{"compound": "ScWFe", "space_group": "Imma, orthorhombic", "method": "PBEsol", "magnetic moment [μB/formula unit]": 0.42}
{"compound": "Zr4BN3", "space_group": "Pm-3m, cubic", "method": "r2SCAN", "magnetic moment [μB/formula unit]": 0.00}
{"compound": "KSiF5", "space_group": "P63/mmc, hexagonal", "method": "PBE", "magnetic moment [μB/formula unit]": 0.00}
{"compound": "Hg2TeO3", "space_group": "Pma2, orthorhombic", "method": "r2SCAN+rVV10", "magnetic moment [μB/formula unit]": 0.00}
{"compound": "LuNi2Ge2", "space_group": "I4/mmm", "method": "PBE", "magnetic moment [μB/formula unit]": 0.00}
{"compound": "MoO3-II", "space_group": "P21/m, monoclinic", "method": "r2SCANh", "magnetic moment [μB/formula unit]": 0.00}
{"compound": "MnSn2", "space_group": "I4/mcm, tetragonal", "method": "PBE+D3", "remark": "in its own antiferromagnetic order", "magnetic moment [μB/formula unit]": 0.00}
{"compound": "NH4Ga4F12", "space_group": "I-43m, cubic", "method": "r2SCAN", "magnetic moment [μB/formula unit]": 0.00}
{"compound": "CuCo4Ni3", "space_group": "C2/m, monoclinic", "method": "r2SCAN", "remark": "another spin order may be lower", "magnetic moment [μB/formula unit]": 9.30}
{"compound": "Cs2Zn3PuF12", "space_group": "C2/m", "method": "r2SCAN+U", "magnetic moment [μB/formula unit]": 4.00}
{"compound": "LiSi2N3", "space_group": "Cmc21, orthorhombic", "method": "r2SCAN", "magnetic moment [μB/formula unit]": 0.00}
{"compound": "CuCr2O7", "space_group": "C2/c, monoclinic", "method": "r2SCAN+U", "remark": "the magnetic order is undecided", "magnetic moment [μB/formula unit]": 0.00}
{"compound": "Li2Mn(NH2)N", "space_group": "P-421m, tetragonal", "method": "r2SCAN+rVV10", "magnetic moment [μB/formula unit]": 0.00}
{"compound": "CrO(PO4)", "space_group": "P4/n, tetragonal", "method": "SCAN", "remark": "the magnetic order is undecided", "magnetic moment [μB/formula unit]": 1.00}
{"compound": "Gd5Sn3O", "space_group": "P63/mcm, hexagonal", "method": "r2SCAN", "magnetic moment [μB/formula unit]": 0.00}
{"compound": "RbCrSe2", "space_group": "R-3m, rhombohedral", "method": "r2SCAN+rVV10", "magnetic moment [μB/formula unit]": 3.0}
{"compound": "TbRu2Sb", "space_group": "Fm-3m", "method": "r2SCAN", "remark": "4f moments left out", "magnetic moment [μB/formula unit]": 0.00}
{"compound": "V2CoNi3", "space_group": "P4/mmm, tetragonal", "method": "LDA", "remark": "another spin order may be lower", "magnetic moment [μB/formula unit]": 2.29}
{"compound": "Co7Ga3", "space_group": "C2/m, monoclinic", "method": "r2SCAN", "magnetic moment [μB/formula unit]": 10.83}
{"compound": "LiTi2V2O6", "space_group": "C2", "method": "r2SCAN", "magnetic moment [μB/formula unit]": 0.00}
{"compound": "CuPt-ordered In2AsP", "method": "r2SCAN+rVV10", "magnetic moment [μB/formula unit]": 0.00}
{"compound": "Cs2TlCoF6", "space_group": "C2/m, monoclinic", "method": "PBE+U", "remark": "another spin order may be lower", "magnetic moment [μB/formula unit]": 4.0}
{"compound": "Ba2ZrO3F2", "space_group": "I-4m2", "method": "r2SCAN+rVV10", "magnetic moment [μB/formula unit]": 0.00}
{"compound": "CsCl-type TmAu", "method": "PBEsol", "remark": "other calculations of this phase find no net moment", "magnetic moment [μB/formula unit]": 1.31}